DFT results

| compound | space group | theory | field gradient Vzz (V) [×10²¹ V/m²] | field gradient's asymmetry (V) | quadrupole coupling size (V) [MHz] | highest NQR line (V) [MHz] | field gradient Vzz (Se) [×10²¹ V/m²] | field gradient's asymmetry (Se) |
|---|---|---|---|---|---|---|---|---|
| (VO)2(SeO3)2·5H2O | C2/c | r2SCAN+U+rVV10 | 3.96 | 0.55 | 4.98 | 1.03 | -35.0 | 0.11 |